Simulation summary

Within PBEsol+DMFT, Fe$_5$Si (P-62m, hexagonal) (+0.5% equibiaxial strain in (0001)) is found to have a linear specific heat coefficient γ of 56.202 mJ/(mol K²).
MgNi3 (P63/mmc) was studied in PBEsol+DMFT, where its linear specific heat coefficient γ equals 43.76 mJ/(mol K²).
Within PBEsol+DMFT, a (001)-oriented Ni$_3$Pt$_4$W$_2$ surface (C2/m, monoclinic) (15.1 Å thick) is found to have a linear specific heat coefficient γ of 14.841 mJ/(mol K²).
Within PBEsol+DMFT, a (010)-oriented Au$_2$CoLa$_5$ surface (Pbam, orthorhombic) (6.2 Å thick) is found to have a linear specific heat coefficient γ of 20.688 mJ/(mol K²).
Within PBEsol+DMFT, AlGaNi$_8$V$_2$ (P-1, triclinic) is found to have a linear specific heat coefficient γ of 26.89 mJ/(mol K²).
a (101)-oriented Co$_3$Si surface (I4/mcm, tetragonal) (8.0 Å thick) was studied in PBEsol+DMFT, where its linear specific heat coefficient γ equals 51.12 mJ/(mol K²).
ε-titanium monoxide (TiO) (-1.5% equibiaxial strain in (0001)) was studied in PBEsol+DMFT, where its linear specific heat coefficient γ equals 0.420 mJ/(mol K²).
barium cobaltite (BaCoO3) (Cmcm, orthorhombic) was studied in PBEsol+DMFT, where its linear specific heat coefficient γ equals 65.60 mJ/(mol K²).